{"formula": "Pb2Cd2S3Se", "sg": "R-3m", "xc": "PET-OMAD-S (machine-learned potential)", "conventional cell volume (hexagonal axes) [Å³]": 558.2, "number of formula units Z": 3, "volume per atom [Å³]": 23.26}
{"formula": "ZrTiMo4N6", "sg": "P-3m1", "xc": "DFT (PBEsol)", "unit cell volume (12 atoms) [Å³]": 120.8, "volume per atom [Å³]": 10.07}
{"formula": "HfZrRuCo", "sg": "F-43m", "xc": "DFT (PBEsol)", "unit cell volume [Å³]": 258.2, "number of formula units Z": 4, "volume per atom [Å³]": 16.14}
{"formula": "Ti3TaGa2C2", "sg": "P3m1", "xc": "r2SCAN meta-GGA", "volume of the conventional unit cell (8 atoms) [Å³]": 109.7}